Calculated properties

* Zn4Ag2Cu3 (C2/m): DFT (r2SCAN) Cu 3d partial density of states at the Fermi level per eV per Cu atom 0.075, Ag 4d partial density of states at the Fermi level per eV per Ag atom 0.042, Zn 3d partial density of states at the Fermi level per eV per Zn atom 0.005
* NiPt2Te6 (C2/m): r²SCAN+rVV10 Ni 3d partial density of states at the Fermi level per eV per Ni atom 0.37, Pt 5d partial density of states at the Fermi level per eV per Pt atom 0.17, Te 5s partial density of states at the Fermi level per eV per Te atom 0.010, Te 5p partial density of states at the Fermi level per eV per Te atom 0.32
* La3P2O (Pnma): DFT (r2SCAN) La 5d partial density of states at the Fermi level per eV per La atom 1.22, La 4f partial density of states at the Fermi level per eV per La atom 0.12, P 3p partial density of states at the Fermi level per eV per P atom 0.098, O 2p partial density of states at the Fermi level per eV per O atom 0.10
* Au3AgCu4 (I4/mmm): DFT (r2SCAN) Cu 3d partial density of states at the Fermi level per eV per Cu atom 0.095, Ag 4d partial density of states at the Fermi level per eV per Ag atom 0.053, Au 5d partial density of states at the Fermi level per eV per Au atom 0.091
* Zn5Au4Co (P4/mmm): DFT (r2SCAN) Co 3d partial density of states at the Fermi level per eV per Co atom 0.35, Au 5d partial density of states at the Fermi level per eV per Au atom 0.047, Zn 3d partial density of states at the Fermi level per eV per Zn atom 0.005
* InZn (P21/m): DFT (r2SCAN) Zn 3d partial density of states at the Fermi level per eV per Zn atom 0.008, In 5s partial density of states at the Fermi level per eV per In atom 0.095, In 5p partial density of states at the Fermi level per eV per In atom 0.35
* RhCa3Ba (Imm2): DFT (r2SCAN) Ba 5d partial density of states at the Fermi level per eV per Ba atom 0.73, Ca 3d partial density of states at the Fermi level per eV per Ca atom 0.37, Rh 4d partial density of states at the Fermi level per eV per Rh atom 0.16
* La5Ge4 (Pnma): DFT (r2SCAN) La 5d partial density of states at the Fermi level per eV per La atom 0.42, La 4f partial density of states at the Fermi level per eV per La atom 0.029, Ge 4s partial density of states at the Fermi level per eV per Ge atom 0.006, Ge 4p partial density of states at the Fermi level per eV per Ge atom 0.069
* BiZnAg2 (P4/mmm): DFT (r2SCAN) Ag 4d partial density of states at the Fermi level per eV per Ag atom 0.034, Zn 3d partial density of states at the Fermi level per eV per Zn atom 0.003, Bi 6s partial density of states at the Fermi level per eV per Bi atom 0.027, Bi 6p partial density of states at the Fermi level per eV per Bi atom 0.41
* ZrPt2Ag (P4/mmm): DFT (r2SCAN) Zr 4d partial density of states at the Fermi level per eV per Zr atom 0.39, Pt 5d partial density of states at the Fermi level per eV per Pt atom 0.12, Ag 4d partial density of states at the Fermi level per eV per Ag atom 0.018
* ordered NbW0.75Mo0.25 (Pmmm): DFT (r2SCAN) Nb 4d partial density of states at the Fermi level per eV per Nb atom 0.40, W 5d partial density of states at the Fermi level per eV per W atom 0.53, Mo 4d partial density of states at the Fermi level per eV per Mo atom 0.52
* AlZr6N (R-3): DFT (r2SCAN) Zr 4d partial density of states at the Fermi level per eV per Zr atom 0.97, Al 3p partial density of states at the Fermi level per eV per Al atom 0.23, N 2p partial density of states at the Fermi level per eV per N atom 0.11